Calculated properties

Compound & Space group & Method & Remark & Result \\
\hline
Cs2CuAlBr6 & Fm-3m & PET-OMAD-S (machine-learned potential) & - & volume of the unit cell (Z = 4) 1120 Å³ \\
CdS & P3m1 & Stillinger-Weber (force field) & - & volume of the unit cell 397.3 Å³; number of formula units Z 8 \\
Nb8Mn & I4/mmm & SevenNet-0 (machine-learned potential) & - & volume of the unit cell 316.0 Å³; number of atoms in the cell 18 \\
Nb2Pd & Fmmm & hybrid DFT (HSE06) & - & volume of the unit cell (Z = 4) 199.2 Å³ \\
Na4CeNp3S8 & R-3m & DFT (r2SCAN) & - & volume of the unit cell (hexagonal axes, 48 atoms) 1165 Å³ \\
Mn3Al2Si3O12 garnet & - & hybrid DFT (HSE06) & - & volume of the unit cell (Z = 8) 1566 Å³; volume per atom 9.790 Å³ \\
NiAuIn4 & P4/mmm & DFT (r2SCAN) & - & volume of the unit cell (Z = 1) 128.6 Å³ \\
C4H10N12O8 & C2/c & PET-OMat-S+D3(BJ) (machine-learned potential) & doubtful: it relaxed to a cell whose proportions differ from the given one's by over 8% & volume of the unit cell 1361 Å³; number of atoms in the cell 136; volume per atom 10.01 Å³ \\
H4Pb2CuO4Br2 & P4mm & DFT (PBEsol) & - & volume of the unit cell 199.4 Å³; number of formula units Z 1 \\
InAlN2 & R3m & DFT (r2SCAN) & - & volume of the unit cell (hexagonal axes) 155.1 Å³; number of formula units Z 3; volume per atom 12.92 Å³ \\
CdInGaTe2S2 & P1 & DFT (PBEsol) & - & volume of the unit cell (Z = 1) 196.4 Å³ \\
Cs2InGaSe4 & C2 & r²SCAN+SOC & - & volume of the unit cell (16 atoms) 588.1 Å³ \\
RbCaF3 & Pm-3m & DFT (r2SCAN) & - & volume of the unit cell 88.10 Å³; number of atoms in the cell 5; volume per atom 17.62 Å³ \\
Os2TiSi & Fm-3m & DFT (r2SCAN) & - & volume of the unit cell (Z = 4) 216.3 Å³ \\
ordered MoAs0.5P0.5 & Imm2 & BLYP & - & volume of the unit cell (8 atoms) 130.8 Å³ \\
Sr4BiSb & Fmm2 & PBE+D3(BJ) & - & volume of the unit cell 899.9 Å³; number of formula units Z 4; volume per atom 37.50 Å³ \\
TaV2C2 & R-3m & vdW-DF3-opt1 & - & volume of the unit cell (hexagonal axes, 15 atoms) 164.3 Å³ \\
Ti5In & Cmmm & DFT (PBEsol) & - & volume of the unit cell 206.4 Å³; number of formula units Z 2 \\
rutile-type RuO2 & - & SevenNet-l3i5 (machine-learned potential) & - & volume of the unit cell (Z = 2) 64.81 Å³; volume per atom 10.80 Å³ \\
cotunnite-type SnCl2 & Pnma & PET-OMATPES (a learned potential that was trained on r²SCAN), at its own relaxed structure and not DFT's & - & volume of the unit cell 332.3 Å³; number of atoms in the cell 12 \\
Zr5Sb3Se & P63/mcm & DFT (r2SCAN) & - & volume of the unit cell (Z = 2) 387.7 Å³; volume per atom 21.54 Å³ \\
C2H9N4O4Bi & Cc & r²SCAN+rVV10 & - & volume of the unit cell 745.6 Å³; number of atoms in the cell 80 \\
K2TlNpTe4 & P2/m & r²SCAN+rVV10 & - & volume of the unit cell (Z = 1) 290.2 Å³ \\
CdHg3S2Te2 & R3m & MS-PBEl & - & volume of the unit cell (hexagonal axes) 741.0 Å³; number of atoms in the cell 24; volume per atom 30.88 Å³ \\